1. BeSe(100) covered by hexagonal C(0001), coincidence cell 3: r2SCAN+rVV10 (remark: this method failed a lab check: work of separation) work per unit area to separate the interface into two free surfaces 0.298 J/m²
2. Mo1 Nb2 W1 (P4mm): HSEsol density of states within about 0.2 eV of the Fermi energy 0.501 states/eV per atom, Fermi-surface average of v_F 8.312 10⁵ m/s
3. Cu1 Pr1 Si1 (P63/mmc): DFT (r2SCAN) g(E_F) 0.44 per eV per atom
4. CeY3(BO3)4 (R32): hybrid DFT (HSE06) maximum magnitude of the atomic-sphere moment μ(Ce) 0.96 μB